Calculated properties

compound & space group & functional & electronic specific heat coefficient [mJ/(mol K²)] \\
\hline
NbSe$_6$Sn$_3$Ta$_2$ & #189 & PBEsol+DMFT & 14.62 \\